Calculated properties

Within DFT (r2SCAN), Ni2ZnGe (Fm-3m) is found to have a Ni root mean square displacement (1D RMSD) at 298 K of 0.116 Å, a Zn root mean square displacement (1D RMSD) at 298 K of 0.100 Å and a Ge root mean square displacement (1D RMSD) at 298 K of 0.086 Å.